Formula; Symmetry; Method; MLIP harmonic C_V(298 K) [J/(mol K)]
GeC (germanium carbide); P21/m; PET-MAD, harmonic, at constant volume, on a structure that the potential relaxed and DFT didn't; 31.8
Cu3TaTe3S; R3m; a learned potential, harmonic, at constant volume, on a structure that the potential relaxed and DFT didn't; 188.8
Ta7B4C4; Immm; a learned potential, harmonic, at constant volume, on a structure that the potential relaxed and DFT didn't; 266
ZrMo2N4; Pbcm; PET-MAD, harmonic, at constant volume, on a structure that the potential relaxed and DFT didn't; 122.5